Computed values

compound; symmetry; system; theory; result
Ca2AuGa7; P-4m2, #115; -; r2SCAN; "real dielectric function ε1(633 nm) 0.15; imaginary part of the dielectric constant at a wavelength of 633 nm 28"
AgCuIn; I4mm, #107; -4.5% biaxial strain in the (100) plane; PBEsol; wavenumber of the lowest-lying optical phonon at the Brillouin zone centre (negative if imaginary) 107.2 cm⁻¹